Computed values

When tetragonal copper silver chloride (CuAgCl2) (space group P-4m2) is calculated with PET-OMAD-S (machine-learned potential), the unit cell volume (4 atoms) is 86.07 Å³.

We ran r2SCAN on TiNbSb (space group P4/nmm) and found that its unit cell volume is 111.9 Å³ and its number of formula units Z is 2.

When orthorhombic gallium aluminum arsenide (GaAlAs2) (space group Pmn2_1) is calculated with PBE, the unit cell volume (8 atoms) is 190.3 Å³ and the volume per atom is 23.78 Å³.

When black orthorhombic cesium lead iodide is calculated with r2SCAN, the unit cell volume is 932.0 Å³ and the number of formula units Z is 4.

We ran r2SCAN+U on MgMnF6 (space group R-3) and found that its unit cell volume (hexagonal axes, Z = 3) is 281.0 Å³ and its volume per atom is 11.71 Å³.

When orthorhombic Al3GaP2As2 (space group Pmm2) is calculated with PBEsol, the unit cell volume (8 atoms) is 172.7 Å³.

When cubic barium tantalum niobium oxide (Ba2TaNbO6) (space group Fm-3m) is calculated with mBEEF, the unit cell volume is 549.9 Å³, the number of formula units Z is 4 and the volume per atom is 13.75 Å³.

When hexagonal indium monotelluride (InTe) (space group P6_3/mmc) is calculated with LDA, the unit cell volume (8 atoms) is 273.8 Å³ and the volume per atom is 34.22 Å³.

We ran HSE06 on orthorhombic copper aluminum ditelluride (CuAlTe2) (space group Fdd2) and found that its unit cell volume (Z = 8) is 884.7 Å³ and its volume per atom is 27.65 Å³.

When monoclinic ZrTiS2Se2 (space group Pm) is calculated with PBE+D3(BJ), the unit cell volume is 126.6 Å³ and the number of formula units Z is 1.

We ran PBEsol on tetragonal Ti-Ag-Al compound TiAgAl6 (space group P4/mmm) and found that its unit cell volume (8 atoms) is 127.5 Å³ and its volume per atom is 15.93 Å³.

When monoclinic W3MoS7Se (space group Pm) is calculated with PET-OMat-S+D3(BJ) (machine-learned potential), the unit cell volume (12 atoms) is 214.8 Å³ and the volume per atom is 17.90 Å³.

We ran PBEsol on NbC (space group Immm) and found that its unit cell volume (4 atoms) is 44.00 Å³.

When trigonal potassium aluminum molybdate (KAlMo2O8) (space group P-3m1) is calculated with HSE06, the unit cell volume is 193.4 Å³ and the number of atoms in the cell is 12.

We ran AM05 on orthorhombic tantalum niobium nitride (TaNbN2) (space group Pmm2) and found that its unit cell volume is 42.39 Å³ and its number of formula units Z is 1.

When orthorhombic barium titanium tin oxide (Ba3Ti2SnO9) (space group Cmmm) is calculated with LAK, the unit cell volume (Z = 2) is 407.1 Å³ and the volume per atom is 13.57 Å³.

We ran r2SCAN+U+rVV10 on monoclinic bismuth iron oxide (BiFe3O6) (space group Pc) and found that its unit cell volume (80 atoms) is 894.4 Å³.

We ran PBEsol on SrHf3O6 (space group R32) and found that its unit cell volume (hexagonal axes) is 381.9 Å³ and its number of formula units Z is 3.

We ran r2SCAN on orthorhombic potassium copper telluride (K2Cu5Te5) (space group Cmcm) and found that its unit cell volume (Z = 4) is 1242 Å³.

We ran r2SCAN on hexagonal titanium vanadium indium carbide (TiVInC) (space group P-6m2) and found that its unit cell volume is 113.2 Å³ and its number of atoms in the cell is 8.

We ran r2SCAN+D3(BJ)-ATM on orthorhombic Ga3PSb2 (space group Imm2) and found that its unit cell volume (12 atoms) is 304.3 Å³ and its volume per atom is 25.36 Å³.

When monoclinic La2C2N4IBr (space group Pm) is calculated with PET-OMat-S (machine-learned potential), the unit cell volume is 180.5 Å³ and the number of atoms in the cell is 10.

When antifluorite Mg2Ge (space group Fm-3m) is calculated with PBEsol, the unit cell volume (12 atoms) is 257.5 Å³ and the volume per atom is 21.46 Å³.

When hexagonal Mo-Ni compound MoNi3 (space group P6_3/mmc) is calculated with PBEsol, the unit cell volume is 91.77 Å³, the number of atoms in the cell is 8 and the volume per atom is 11.47 Å³.

When monoclinic ZrSeS (space group C2/m) is calculated with r2SCAN+rVV10, the unit cell volume (36 atoms) is 1079 Å³.

When tetragonal cesium neptunate (Cs2NpO4) (space group I4/mmm) is calculated with r2SCAN+U, the unit cell volume (Z = 2) is 286.4 Å³.

We ran PET-MAD-S 1.6 (machine-learned potential) on rhombohedral indium lead chloride (In2PbCl6) (space group R3) and found that its unit cell volume (hexagonal axes) is 784.8 Å³ and its number of atoms in the cell is 27.

We ran PBEsol on Pd6AlBBi (space group P-6) and found that its unit cell volume is 132.0 Å³ and its number of atoms in the cell is 9.

We ran r2SCAN+U on Ac2CuMnO6 (space group C2/m) and found that its unit cell volume (Z = 2) is 244.2 Å³.

We ran r2SCAN on tetragonal copper magnesium oxide (CuMg26O27) (space group I4/mmm) and found that its unit cell volume (Z = 2) is 997.9 Å³.

We ran r2SCAN+rVV10 on triclinic bismuth gold sulfide (BiAuS2) (space group P1) and found that its unit cell volume (Z = 2) is 215.3 Å³.

We ran LDA on Mg2Y2LuIn (space group P-3m1) and found that its unit cell volume (6 atoms) is 146.5 Å³.